First-principles data

Calculations on the (110) surface of Sr3In2P4 (Pnnm) (ending in P over In, Sr and P) with r2SCAN+rVV10 yield a surface energy per unit area of 0.86 J m-2.
Calculations on a (100) slab of lutetium copper oxide (LuCu2O4) (I41/a, tetragonal) with DFT (r2SCAN) yield a surface energy per unit area of 1.76 J m-2.
Calculations on a (11-20) slab of MgCd4S3Se2 (R3m, rhombohedral) (4.2 Å slab) with r2SCAN+D3(BJ) yield a surface energy per unit area of 0.48 J m-2.
Calculations on a (210) slab of lutetium copper oxide (LuCuO3) (Pnma, orthorhombic) with r2SCAN+U+rVV10 (remark: may be polar) yield a surface energy per unit area of 1.62 J m-2.
Calculations on a (001) slab of C28H26O4N8S14 (P-1, triclinic) with r2SCAN+rVV10 yield a surface energy per unit area of 0.17 J m-2.
With r2SCAN+rVV10, we obtain for a (001) slab of intermetallic Pt2GaAl (P21, monoclinic) a surface energy per unit area of 1.66 J m-2.
Calculations on a (110) slab of intermetallic ScHfAg (Pnma, orthorhombic) (8.5 Å slab) with DFT (r2SCAN) yield a surface energy per unit area of 1.63 J m-2.
With DFT (PBEsol), we obtain for a (100) slab of vanadium selenide (V5Se4) (I4/m, tetragonal) a surface energy per unit area of 0.75 J m-2.
Calculations on a (100) slab of intermetallic PtHg2 (P4/mmm, tetragonal) with DFT (r2SCAN) yield a surface energy per unit area of 0.64 J m-2.
Calculations on a (011) slab of Zn16GeSi7O32 (Cm, monoclinic) with DFT (r2SCAN) yield a surface energy per unit area of 0.82 J m-2.
With r2SCAN+SOC, we obtain for a (010) slab of PtSbSe (Pmn21, orthorhombic) (5.2 Å slab) (remark: doubtful: it includes the strain energy of another functional's geometry) a surface energy per unit area of 1.30 J m-2.
With DFT (r2SCAN), we obtain for a (0001) slab of intermetallic Hf3Co8Ga (R3m, rhombohedral) a surface energy per unit area of 2.06 J m-2.
With DFT (r2SCAN), we obtain for the (031) surface of SiC (Pnma) a surface energy per unit area of 2.45 J m-2. In experiments on SiC (hexagonal, P63mc), the mean surface energy is 3 J/m².
With r2SCAN+SOC, we obtain for a (11-20) slab of intermetallic Sc4Ag2ZnGa (R-3m, rhombohedral) (9.5 Å slab) (remark: doubtful: it includes the strain energy of another functional's geometry) a surface energy per unit area of 1.32 J m-2.
With DFT (r2SCAN), we obtain for the (211) surface of CdZn2F6 (P42/mnm) (remark: perhaps lowered by a distortion) a surface energy per unit area of 0.61 J m-2.
Calculations on the (100) surface of YNbSi (P4/nmm) (5.9 Å film) with r2SCAN+D3(BJ) yield a surface energy per unit area of 2.18 J m-2.
Calculations on a (10-11) slab of intermetallic Ta6Co7 (R-3m, rhombohedral) (12.3 Å slab) with N12 (remark: doubtful: it includes the strain energy of another functional's geometry) yield a surface energy per unit area of 3.29 J m-2.
Calculations on a (10-10) slab of intermetallic Pd5Sn (R32, rhombohedral) (6.9 Å slab) with DFT (PBEsol) yield a surface energy per unit area of 1.78 J m-2.
With DFT (r2SCAN), we obtain for a (010) slab of ramsdellite-type TiO2 a surface energy per unit area of 0.65 J m-2. Experimentally, TiO2 (rutile, P42/mnm) has a mean surface energy of 2.2 J/m² (calorimetry).
With DFT (r2SCAN), we obtain for a (10-11) slab of manganese osmium nitride (Mn2OsN) (P-6m2, hexagonal) (non-spin-polarized) a surface energy per unit area of 3.52 J m-2.
Calculations on the (100) surface of TiV2Tc2 (I4/mmm) with DFT (r2SCAN) yield a surface energy per unit area of 3.24 J m-2.
With r2SCAN+rVV10, we obtain for a (001) slab of KSbTe (P21/m, monoclinic) a surface energy per unit area of 0.16 J m-2.
With DFT (r2SCAN), we obtain for a (110) slab of Ruddlesden-Popper Ca3Ti2O7 (terminated by O (out of CaO) over Ca (out of CaO) and O) a surface energy per unit area of 1.13 J m-2.
With DFT (r2SCAN), we obtain for a (101) slab of intermetallic RuNi2Al3 (P4/mmm, tetragonal) (5.6 Å slab) a surface energy per unit area of 2.58 J m-2.